Simulation summary

Hg3CrO6 (P-1) by r²SCAN+rVV10 → net magnetic moment 0.00 μB per formula unit
Fe2MnAl (P4/mmm) by r2SCAN → net magnetic moment 8.03 μB per formula unit
Ti3Ru (Fm-3m) by BEEF-vdW (remark: other calculations of this phase find no net moment) → net magnetic moment 2.33 μB per formula unit
PtSnV2Se8 (C2/m) by r²SCAN+D3(BJ) (remark: another spin order may be lower) → net magnetic moment 2.39 μB per formula unit
K2ScCrO4 (P2/m) by r²SCAN+U → net magnetic moment 0.00 μB per formula unit
SrMo2O4(AsO4)2 (P21/c) by r²SCAN+rVV10 → net magnetic moment 0.00 μB per formula unit
Ag2BeSnSe4 (I-4) by r²SCAN+rVV10 → net magnetic moment 0.00 μB per formula unit
Ni4SiO7 (P63) by r²SCAN+U → net magnetic moment 0.00 μB per formula unit
BaGaBi (P3m1) by r2SCAN → net magnetic moment 0.00 μB per formula unit
Cu2AsCl6 (C2/c) by r²SCAN+U+rVV10 → net magnetic moment 1.00 μB per formula unit
Ba2RuNbO6 (Pmmm) by r2SCAN (remark: another spin order may be lower) → net magnetic moment 1.23 μB per formula unit
Er2ZnGe3 (P6/mmm) by r2SCAN (remark: 4f moments left out) → net magnetic moment 0.00 μB per formula unit
Ru2B (P63/mmc) by r2SCAN → net magnetic moment 0.00 μB per formula unit
rock-salt SnS by vdW-DF-cx → net magnetic moment 0.00 μB per formula unit
Nd3TiSb5 (P63/mcm) by r²SCAN+rVV10 (remark: 4f moments left out) → net magnetic moment 0.00 μB per formula unit
RhAl31Sb8As24 (R3m) by r²SCAN+rVV10 → net magnetic moment 0.00 μB per formula unit
NiAl3SiN5 (P21) by r2SCAN → net magnetic moment 0.00 μB per formula unit
LiMnCl3 (P1) by r2SCAN → net magnetic moment 2.5 μB per formula unit
TlIn2PuCl6 (P21/c) by r²SCAN+U → net magnetic moment 5.0 μB per formula unit
NaLiTlMgSbSe4 (R3m) by r2SCAN → net magnetic moment 0.00 μB per formula unit
VMn2Al (P4/mmm) by PBE (remark: doubtful) → net magnetic moment 1.98 μB per formula unit
MnBi2FeO6 (R-3) by PBEsol (remark: another spin order may be lower) → net magnetic moment 7.0 μB per formula unit
Ca2Rh3Si5 (Ibam) by r2SCAN → net magnetic moment 0.00 μB per formula unit
SrRu2TiO6 (P4/mmm) by LAK (remark: another spin order may be lower) → net magnetic moment 3.17 μB per formula unit
K2EuSiSe5 (P21/c) by r²SCAN+D4 → net magnetic moment 7.00 μB per formula unit
EuPtAl2 (Cmcm) by r2SCAN → net magnetic moment 0.00 μB per formula unit
TiFe5 (F-43m) by r2SCAN → net magnetic moment 11.61 μB per formula unit
LiTl2YCl6 (R-3) by r²SCAN+rVV10 → net magnetic moment 0.00 μB per formula unit
OsNiF6 (R-3) by PBEsol+SOC (remark: other calculations of this phase find no net moment) → net magnetic moment 3.63 μB per formula unit
Fe6PtNi (P4/mmm) by SCAN (remark: another spin order may be lower) → net magnetic moment 18.18 μB per formula unit
Ba16MgMn7I48 (P-1) by r²SCAN+U+rVV10 (remark: the magnetic order is undecided) → net magnetic moment 5.00 μB per formula unit
RuSn (P213) by r2SCAN → net magnetic moment 0.00 μB per formula unit